Q: What does r²SCAN give for Mg3TcH7 (space group P63/mmc)?
A: The Tc 4d orbital occupancy per atom is 7.0, the normalized first moment of the occupied Tc 4d projected density of states about the VBM is -1.30 eV, the H 1s orbital occupancy per atom is 1.4 and the normalized first moment of the occupied H 1s projected density of states about the VBM is -3.79 eV.

Task: estimate the r²SCAN result for full-Heusler LuNi2Sn (remark: metallic, and in good metals electrons carry most of the heat).
Answer: bulk modulus divided by modulus of rigidity 2.87, longitudinal sound velocity vL 4.25 km/s, transverse speed of sound 2.08 km/s, average elastic wave velocity vm 2.33 km/s, Debye temperature θD 276 K and theoretical minimum κL 0.74 W/mK

Task: estimate the r2SCAN+rVV10 result for Y6Te3SeS2 (space group C2/m, No. 12).
Answer: selenium 4p band centre (filled states only, Fermi level at zero) -5.34 eV, S 3p orbital occupancy per atom 4.5 and sulfur 3p band centre (filled states only, Fermi level at zero) -5.74 eV

Q: What does r2SCAN+rVV10 give for BiInSe3 (space group R3m)?
A: The bandgap pressure coefficient αP is -78.2 meV/GPa, the computed band-gap deformation potential dE_g/d ln V is 2.44 eV, the computed derivative of the smallest direct gap with respect to ln V is 2.61 eV and the bulk modulus B is 31.2 GPa.

Q: What does r²SCAN give for HfNi4Ga (space group F-43m, No. 216)?
A: The 11 component of the elastic stiffness tensor in Voigt notation is 268 GPa, the 12 component of the elastic stiffness tensor in Voigt notation is 160 GPa and the 44 component of the elastic stiffness tensor in Voigt notation is 87.8 GPa.

Q: What does r²SCAN give for Sr2Pt12Ge7 (space group P-6)?
A: The ΔEf is -0.6 eV per atom.

Task: estimate the r2SCAN+rVV10 result for TlBaSBr (space group R3m, No. 160).
Answer: computed electronic band gap of a single layer 2.92 eV and computed minimum vertical band gap of the free-standing layer 2.94 eV

Task: estimate the DD-RSH-CAM result for a Li_Si center in 4H-SiC (site at 0 0 0, multiplicity 2, Wyckoff letter a).
Answer: triple acceptor level (2-/3-) above Ev 2.29 eV and triple acceptor level (2-/3-) below Ec 1.07 eV